{"formula": "vertical ZrS₂/MoTe₂ heterostructure of monolayers", "xc": "r2SCAN+rVV10", "remark": "unreliable, as it has next to no gap", "binding energy [meV/Å²]": 15.8, "spacing [Å]": 3.57, "interface dipole [eV]": 0.242}